r2SCAN, quasi-harmonic to first order, at constant pressure, with the electrons' part, if any gives TaON (space group C2/m) a heat capacity at constant pressure at 300 K by r2SCAN of 55.8 J/(mol K).
r2SCAN, quasi-harmonic to first order, at constant pressure, with the electrons' part, if any gives Ca2Pd3O8 (calcium palladium oxide) (space group C2/m) a heat capacity at constant pressure at 300 K by r2SCAN of 244 J/(mol K).
r2SCAN, quasi-harmonic to first order, at constant pressure, with the electrons' part, if any predicts that SrLaMgRuO6 (space group Pc) has a heat capacity at constant pressure at 300 K by r2SCAN of 200 J/(mol K).
r2SCAN, quasi-harmonic to first order, at constant pressure, with the electrons' part, if any predicts that Nd2Zn6PbGe2 (neodymium zinc lead germanide) (space group Amm2) has a heat capacity at constant pressure at 300 K by r2SCAN of 278 J/(mol K).
r2SCAN, quasi-harmonic to first order, at constant pressure, with the electrons' part, if any predicts that PbCeN (lead cerium nitride) (space group P4/nmm) has a heat capacity at constant pressure at 300 K by r2SCAN of 69.9 J/(mol K).
r2SCAN, quasi-harmonic to first order, at constant pressure, with the electrons' part, if any gives intermetallic V6MnGa (space group Pm-3) a heat capacity at constant pressure at 300 K by r2SCAN of 187.2 J/(mol K).
r2SCAN, quasi-harmonic to first order, at constant pressure, with the electrons' part, if any predicts that intermetallic Na7Sr8Mg9 (space group P-3m1) has a heat capacity at constant pressure at 300 K by r2SCAN of 612 J/(mol K).
r2SCAN, quasi-harmonic to first order, at constant pressure, with the electrons' part, if any predicts that intermetallic ScNiZn (space group Cmcm) has a heat capacity at constant pressure at 300 K by r2SCAN of 72.9 J/(mol K).
r2SCAN, quasi-harmonic to first order, at constant pressure, with the electrons' part, if any gives ordered Mg0.5Zn0.5Cu (space group Fm-3m) a heat capacity at constant pressure at 300 K by r2SCAN of 49.2 J/(mol K).
r2SCAN, quasi-harmonic to first order, at constant pressure, with the electrons' part, if any gives FeAlN2 (iron aluminum nitride) (space group Pna2_1) a heat capacity at constant pressure at 300 K by r2SCAN of 68.0 J/(mol K).
r2SCAN, quasi-harmonic to first order, at constant pressure, with the electrons' part, if any predicts that elpasolite Rb2NaGaF6 has a heat capacity at constant pressure at 300 K by r2SCAN of 229 J/(mol K).
r2SCAN, quasi-harmonic to first order, at constant pressure, with the electrons' part, if any gives MnCrSe2 (manganese chromium selenide) (space group C2/m) a heat capacity at constant pressure at 300 K by r2SCAN of 98.0 J/(mol K).